Calculated properties

We ran r2SCAN on In5Cu2Y [Immm] and found that its unscreened plasma energy of free electrons is 4.91 eV, its least unscreened plasma energy over polarisations is 4.13 eV, its lowest plasmon is 12.00 eV, its plasmonic quality −ε1/ε2 at 633 nm is 0.41, its sunlight absorbed by an opaque piece is 29 % and its daylight through a 10 nm film is 13 %.
When CuAu3(110)/ZnSe(110) is calculated with r2SCAN+rVV10, the shortest distance across is 2.32 Å and the interface dipole is -0.171 eV.